Calculations on the Sr2CN2F2(11-20) surface in P-3m1, #164 (slab thickness = 8.0 Å) with DFT-HSE06 yield a surface electron affinity of 1.0 eV.
Calculations on SrPdCd2 in Cmcm with DFT-r2SCAN yield a shear modulus of 19.9 GPa, a Young's modulus of 52.6 GPa, a Poisson ratio of 0.32, a density of 7.23 g/cm³, a hydrostatic bulk modulus of 48.3 GPa and a universal anisotropy index of 0.52.
Calculations on Sc2TeO6 in P321 (at 600 K) with DFT-r2SCAN yield a lattice thermal conductivity within one 100 nm grain (a) of 2.9 W/(m K), a lattice thermal conductivity within one 100 nm grain (b) of 2.9 W/(m K) and a lattice thermal conductivity within one 100 nm grain (c) of 3.2 W/(m K).
Calculations on MgScInCl6 in P-31c, #163 with r²SCAN+rVV10 yield a field gradient's asymmetry (In) of 0.00, a quadrupole coupling size (In) of 31.9 MHz, a highest NQR line (In) of 5.32 MHz, a field gradient Vzz (Cl) of -5.35 ×10²¹ V/m², a field gradient's asymmetry (Cl) of 0.37 and a quadrupole coupling size (Cl) of 10.6 MHz.
Calculations on ScHfRuGa in P4mm, #99 with DFT-r2SCAN yield a formation energy of -0.7 eV/atom.
Calculations on Ni3AuN in Pm-3m, #221 with DFT-r2SCAN yield a colour CIELAB (L*) of 68, a colour CIELAB (b*) of 1 and a colour CIELAB (C*) of 2.
With DFT-HSE06, we obtain for Ga2Te3 in I41md, #109 an electronic permittivity of 6.93, a refractive index of 2.63, a birefringence of 0.101, a reflectance below the gap of 0.202 and an electronic polarisability of 27.4 Å³ per formula unit.
With SevenNet-0 (machine-learned potential), we obtain for arsenic substituting for vanadium (As_V) in A15 V3Pd (sublattice concentration 1/24) a substitution energy of -0.5 eV.
Calculations on interstitial O in BiB2O4F in P32 with r²SCAN with HSE06 band edges yield a transition level above valence band (+2/+1) of 0.69 eV, a transition level below conduction band (+2/+1) of 5.26 eV, a transition level above valence band (+1/0) of 1.25 eV, a transition level below conduction band (+1/0) of 4.70 eV, a transition level above valence band (0/-2) of 3.16 eV and a transition level below conduction band (0/-2) of 2.79 eV.
Calculations on an interstitial hydrogen atom (H_i) in GaAl2As3 in Cc, #9 (in the growth limit that most favours this defect) with r²SCAN with HSE06 band edges yield a formation energy with Fermi level in mid gap of 2.04 eV.
Calculations on Hf8Rh3Ag in P4/mmm, #123 with DFT-r2SCAN (remark: metallic, and in good metals electrons carry most of the heat) yield a bulk over shear modulus of 2.36, a longitudinal sound speed of 4.12 km/s, a transverse sound speed of 2.14 km/s, a mean sound speed of 2.40 km/s, a Debye temperature of 267 K and a minimum lattice thermal conductivity of 0.66 W/(m K).
With DFT-HSE06, we obtain for the (110) surface of Ba5CrN5 in C2/m (ending in N over Ba and Ba, from the bulk band edges) a surface ionization energy of 2.3 eV.
Calculations on Ta4SiC2 in Cmcm, #63 with DFT-r2SCAN yield a resistivity at 300 K of 55 μΩ cm.
With DFT-r2SCAN, we obtain for LiCu2O3 in Pmmn, #59 a field gradient Vzz (Li) of -0.19 ×10²¹ V/m², a field gradient's asymmetry (Li) of 0.04, a quadrupole coupling size (Li) of 0.181 MHz, a highest NQR line (Li) of 0.090 MHz, a field gradient Vzz (Cu) of -8.60 ×10²¹ V/m² and a field gradient's asymmetry (Cu) of 0.16.
Calculations on Ca4ZrN4 in P-43m, #215 with r²SCANh yield a magnetic moment of 0.0 μB/atom.
Calculations on B2 TlBr with r²SCAN+rVV10 yield a distance to the next valence band of 0.87 eV.
Calculations on Cs4OAt2 in I4/mmm, #139 with r²SCAN+rVV10 yield an electron density of states mass of 0.32 m_e, an effective density of conduction states at 300 K of 4.6e+18 per cm³, a distance to the next conduction band of 0.83 eV, a hole mass of 1.2 m_e, a hole density of states mass of 6.0 m_e and an effective density of valence states at 300 K of 3.7e+20 per cm³.
With PET-OMat-S+D3(BJ) (machine-learned potential), we obtain for GaAl4N5 in I4/m a lowest optical phonon at the zone centre (negative if imaginary) of 232.3 cm⁻¹, a mean lattice thermal conductivity at 300 K of 27.93 W/(m K), a lattice thermal conductivity across the c axis at 300 K of 26.35 W/(m K), a lattice thermal conductivity along the c axis at 300 K of 31.11 W/(m K) and a mean lattice thermal conductivity at 300 K with a single isotope of each element of 28.14 W/(m K).
Calculations on CuIn4SbS8 in R3m, #160 with DFT-r2SCAN yield a band centre from the Fermi level (filled shells, Sb 5s) of -7.93 eV, an electrons per atom (filled shells, Sb 5p) of 2.2, an electrons per atom (filled shells, S 3p) of 4.7 and a band centre from the Fermi level (filled shells, S 3p) of -3.45 eV.
With M11, we obtain for GeSi7 in I-42m, #121 a theoretical band gap of 5.0 eV.
Calculations on a-Si0.63Ba0.37O1.63 with r²SCAN+rVV10 (remark: a learned potential made the glass; this method failed its lab check; its conductivities tend to be low) yield a Allen-Feldman thermal conductivity (600 K) of 0.608 W/(m K).
Calculations on a-Ti0.92Hf0.08O2 with r²SCAN+rVV10 (remark: a learned potential made the glass; this method failed its lab check; its conductivities tend to be low) yield a Allen-Feldman thermal conductivity (600 K) of 1.39 W/(m K).
Calculations on Ba8IrAgAu2 in P2/m with DFT-r2SCAN yield a states at the Fermi level of 0.61 per eV per atom.
Calculations on Zr2Se3 in P-31c, #163 with DFT-r2SCAN yield a plasma frequency of 2.62 eV, a rms Fermi velocity of 3.92 ×10⁵ m/s, a resistivity times mean free path of 29.0 ×10⁻¹⁶ Ω m², a lowest plasma frequency of 1.08 eV, a highest plasma frequency of 3.12 eV and a resistivity times mean free path along best axis of 20.7 ×10⁻¹⁶ Ω m².
Calculations on LaVO4 in P4/nbm (at 600 K) with DFT-r2SCAN yield a median free path (heat carriers) of 7.3 nm, a median speed (heat carriers) of 2.9 km/s and a median lifetime (heat carriers) of 2.4 ps.
Calculations on a zinc antisite on the gallium site (ZnGa) in defect chalcopyrite ZnGa2Se4 (Wyckoff position 2b at (0, 0, 0.5)) with r²SCAN with HSE06 band edges (remark: further charges may be stable) yield a unpaired electrons (charge 0) of 1 and a unpaired electrons (charge -1) of 0.00.
With DFT-HSE06, we obtain for the indium-aluminum pair (InSn–AlSn) in rutile SnO2 (remark: the host may rearrange around Al_Sn–In_Sn(+1)) a transition level above valence band (+1/0) of 0.76 eV and a transition level below conduction band (+1/0) of 2.08 eV.
With DFT-PBEsol, we obtain for Pd2Au2Al in I4/mmm, #139 a density of states within about 0.4 eV of the Fermi level of 0.311 states/eV per atom.
Calculations on BaPb3Se4 in Cmmm with DFT-PBEsol yield a theoretical band gap of 0.7 eV.
With r²SCAN+rVV10, we obtain for CH8N10 in P-1, #2 a distance to the next valence band of 0.02 eV.
With r²SCAN+rVV10, we obtain for Sr4BiNTe in Cmcm, #63 an electron effective mass of 0.32 m_e.
Calculations on LaAgOSe in P4/nmm, #129 (+2% strain applied along the [001] axis) with r²SCAN+D3(BJ)-ATM yield a lowest optical phonon at the zone centre (negative if imaginary) of 40.41 cm⁻¹, a mean electronic relative permittivity of 6.711 and a long-wavelength refractive index (mean over directions) of 2.591.